Within MS2, Ba₂HfGeO₆ (P4/mmm, tetragonal) is found to have a cell volume V (Z = 1) of 132.6 Å³.
Within DFT-PBEsol, LiCuZr₄Sb₆ (lithium copper zirconium antimonide) (I4̄2m, tetragonal) is found to have a cell volume (Z = 2) of 522.3 Å³ and a volume per atom of 21.76 Å³.
Zn₈Ge₈Sb₁₅As (C2, monoclinic) was studied in hybrid DFT (HSE06), where its volume of the conventional unit cell equals 1806 Å³ and its number of formula units Z equals 2.
InGaN₂ (indium gallium nitride) (Cm, monoclinic) was studied in r²SCAN+D4, where its unit cell volume equals 212.1 Å³ and its number of formula units Z equals 4.
Within r²SCAN+rVV10, Bi₅O₇I (Ibca, orthorhombic) is found to have a unit-cell volume (104 atoms) of 1991 Å³.
Within hybrid DFT (HSE06), Ba2ZnF6 (P-3m1) is found to have a volume of the unit cell of 132.7 Å³ and a number of formula units Z of 1.
Within GFN1-xTB (tight binding), ordered InP₀.₅As₀.₅ (P3m1, trigonal) is found to have a cell volume V (8 atoms) of 218.2 Å³.
Within DFT-PBEsol, cubic CsGeI3 (Pm-3m) is found to have a conventional cell volume of 198.5 Å³ and a number of formula units Z of 1.
Within DFT (LDA), MnCuF6 (R-3) (remark: not the ground state; doubtful: the cell isn't fully relaxed) is found to have a unit cell volume (hexagonal axes) of 245.9 Å³, a number of formula units Z of 3 and a volume per atom of 10.25 Å³.
MgZn₂Se₃ (magnesium zinc selenide) (Cmc2₁, orthorhombic) was studied in PET-OMat-S (machine-learned potential), where its cell volume equals 593.5 Å³, its number of formula units Z equals 4 and its volume per atom equals 24.73 Å³.
Within MACE-MPA-0 (machine-learned potential), Mg₆CdZnSe₈ (magnesium cadmium zinc selenide) (C2/m, monoclinic) is found to have a volume of the conventional unit cell of 673.8 Å³ and a number of formula units Z of 2.
Within DFT-PBE, ordered Hf₀.₂₅Zr₀.₇₅ (P6₃/mmc, hexagonal) is found to have a unit cell volume of 185.9 Å³ and a number of atoms in the cell of 8.